## NbB4 (P63/mmc)
TM results
unit-cell volume: 86.44 Å³
number of formula units Z: 2
volume per atom: 8.644 Å³

## AuCu3-type YIn3 (Pm-3m)
rSCAN results
unit-cell volume (4 atoms): 97.72 Å³